Calculated properties

Crystal	Space group	Case	Method	Remark	Result
Y$_{2}$AuO$_{2}$	I4/mmm, #139	-	r²SCAN	-	⟨q$_{Bader}$⟩(Y) 2.08 e; ⟨q$_{Bader}$⟩(Au) -1.33 e; ⟨q$_{Bader}$⟩(O) -1.42 e
In3Ga2Al2N7	I-4m2	-	r²SCAN	-	volume per atom 12.7 A^3/atom
CaIn$_{2}$S$_{4}$	Cccm, #66	$\mathrm{S_{i}}$ center, growth conditions most conducive to defect formation	r2SCAN with HSE06 band edges	further charges may be stable	formation energy in the -2 charge state with the Fermi level at the valence band maximum 4.89 eV
Sr2TeF2	I4/mmm	F vacancy, in the growth that favours it most	r2SCAN with HSE06 band edges	-	formation energy in the +1 charge state with the Fermi level at the valence band maximum -1.04 eV; formation energy in the 0 charge state with the Fermi level at the valence band maximum 0.46 eV; formation energy in the -1 charge state with the Fermi level at the valence band maximum 3.38 eV
Al$_{3}$As$_{2}$P	Imm2, #44	-	HSE06	-	calculated VBM–CBM gap 2.14 eV
α-UOF$_{4}$	-	-	HSE06	-	calculated VBM–CBM gap 4.78 eV
La$_{3}$In$_{3}$Se$_{2}$S$_{4}$	P1, #1	-	GW (G₀W₀@r2SCAN)	-	calculated direct gap E$_{g}$,dir 1.894 eV
Sc5Hg2B8	P-3m1	(0001) surface, slab: large	RPBE	-	DFT-RPBE adsorption energy E$_{ads}$ of O 1.91 eV
CuGe	P63/mmc	-	r²SCAN	-	plasma energy 8.77 eV; root-mean-square Fermi velocity 11.9 ×10⁵ m/s; product of resistivity and mean free path 7.78 ×10⁻¹⁶ Ω m²; ħω_p,min 8.21 eV; plasma frequency along the direction where it is highest 9.04 eV; ρ$_{0λ}$ along the best axis 7.38 ×10⁻¹⁶ Ω m²
HoPSeS3	P-1	-	r2SCAN+rVV10	4f levels left out	energy above the hull (EAH) 7 meV atom⁻¹; mass density 4.23 g/cm^3
Ca$_{3}$Pd$_{4}$Ga$_{2}$	C2/m, #12	-	r²SCAN	-	Pd 4d PDOS per atom integrated over occupied states 9.5; occupied Pd 4d band center relative to the Fermi level -3.19 eV; Ga 4s PDOS per atom integrated over occupied states 1.4; occupied Ga 4s band center relative to the Fermi level -6.49 eV; Ga 4p PDOS per atom integrated over occupied states 2.5; occupied Ga 4p band center relative to the Fermi level -2.65 eV
Mn$_{4}$Rh$_{3}$Pt	P4/mmm, #123	-	r²SCAN	the magnetic order is undecided	maximum local magnetic moment 3.82 μ_B; volume magnetization μ$_{0M}$ 1.80 T; absolute DOS spin polarization at E$_{F}$ 69 %; energy gain of the FM state over the most stable alternative spin configuration 0.0 meV per magnetic atom
YbFe$_{2}$Ge$_{2}$	I4/mmm, #139	ferromagnetic (001) planes stacked antiferromagnetically	BLYP	doubtful: it includes the strain energy of another functional's geometry	total energy with respect to the ferromagnetically initialised solution -17.18 meV per Fe atom
TlMgScI$_{2}$Br$_{4}$	C2, #5	-	PET-OMAD-S+D3(BJ) (machine-learned potential)	-	Hill-averaged shear modulus G$_{H}$ 6.57 GPa; Young's modulus (Voigt–Reuss–Hill average) 17.90 GPa; ν (Hill average) 0.363; aggregate compressional wave velocity V$_{P}$ 2.492 km/s; transverse sound velocity v$_{t}$ of the polycrystalline aggregate 1.157 km/s; Debye temperature from elastic wave velocities 122.4 K
AgBi$_{3}$O$_{4}$Br$_{2}$	Amm2, #38	(110) face, 7.8 Å slab	vdW-DF2	-	surface EA 3.60 eV
VSnS$_{4}$	C2/m, #12	isolated sheet, 1 ML	HISS	-	VBM depth below vacuum 6.79 eV
Ir$_{2}$CoZn	-	(100) thin film, thickness: approx. 9 Å	r²SCAN	doubtful	net spin moment 0.34 Bohr magnetons per atom
stannite-type Cu2HgSnTe4	-	holes in the valence band	HSE06 with spin–orbit coupling	-	thermopower at 900 K for a doping level of 1e+18 cm⁻³ -76 uV/K; thermopower at 900 K for a doping level of 1e+19 cm⁻³ 38 uV/K; thermopower at 900 K for a doping level of 1e+20 cm⁻³ 190 uV/K; thermopower at 900 K for a doping level of 1e+21 cm⁻³ 81 uV/K
CrFe2Co	P4/mmm	-	r2SCAN with spin–orbit coupling	-	spin magnetisation 0.71 T
HfPdCuGe$_{2}$	I$\bar{4}$m2, #119	-	HSE12s+SOC	-	calculated VBM–CBM gap 0.00 eV
SrPd$_{2}$SiSb	I4mm, #107	-	rev-vdW-DF2	without LO-TO splitting	ω$_{max}$(Γ) 273 cm⁻¹
a-Si$_{0.95}$Mg$_{0.05}$O$_{1.593}$N$_{0.238}$	-	-	r2SCAN+rVV10	a learned potential made the glass; the cells have voids; this method failed its lab check; its conductivities tend to be low	harmonic (Allen-Feldman) thermal conductivity at 600 K 1.20 W/(m·K)
C$_{22}$H$_{42}$N$_{4}$NiO$_{6}$	P$\bar{1}$, #2	-	r2SCAN+rVV10	-	net spin moment 0.03 Bohr magnetons per atom
BaPdAu	P-6m2	-	r²SCAN	-	shear modulus 18.6 GPa; Young's modulus (Y) 50.1 GPa; Poisson's coefficient ν 0.35; mass density 8.94 g/cm^3; bulk modulus B 52.3 GPa; universal anisotropic index 0.56
TiTaAuC	R3m, #160	-	r2SCAN+rVV10	-	calculated VBM–CBM gap 0.00 eV
Bi$_{4}$Ti$_{3}$O$_{12}$	C2/m, #12	-	r²SCAN	-	elastic modulus c$_{46}$ -24.3 GPa
calcium-ferrite-type CaGa$_{2}$O$_{4}$	Pnma, #62	conduction electrons	HSE06 with spin–orbit coupling	-	thermopower at room temperature for a doping level of 1e+18 cm⁻³ -347 uV/K; thermopower at room temperature for a doping level of 1e+19 cm⁻³ -163 uV/K; thermopower at room temperature for a doping level of 1e+20 cm⁻³ -45 uV/K
HfNbMn	I4mm, #107	-	r²SCAN	-	N(E$_{F}$) including spin-orbit coupling 0.85 per eV per atom; cohesive energy with SOC 5.17 eV/atom
CaVAsO$_{6}$	P$\bar{3}$1c, #163	-	r2SCAN shifted to the HSE06 gap	-	RI at 589 nm (polarization ⊥ c) 2.34; n$_{c}$(589 nm) 2.13
La0.5Bi0.5Ga0.5Sc0.5O3/SrTiO3 on SrTiO3(001)	-	-	a dielectric-dependent hybrid with spin–orbit coupling	this method failed a lab check: barrier for electrons	conduction-band offset (second layer minus the first layer) -0.811 eV
Cr$_{2}$Ga$_{2}$SeS$_{5}$	Cm, #8	nonmagnetic calculation	r2SCAN+rVV10	-	lattice parameter a 16.84 Å; b lattice parameter 3.412 Å; lattice parameter c 6.231 Å; mass density 4.508 g/cm^3; mean distance to the closest neighbouring atom 2.248 Å
CuNiF$_{4}$	P2$_{1}$/c, #14	-	r2SCAN+U	-	⟨q$_{Bader}$⟩(Cu) 1.46 e; ⟨q$_{Bader}$⟩(Ni) 1.52 e; ⟨q$_{Bader}$⟩(F) -0.74 e